According to r²SCAN, Zr4CoNiP2 (#6) has an elastic stiffness C44 of 108 GPa, an elastic stiffness C55 of 86.9 GPa, an elastic stiffness C66 of 102 GPa, an elastic stiffness C15 of -2.2 GPa, an elastic stiffness C25 of 6.0 GPa and an elastic stiffness C35 of -12.0 GPa.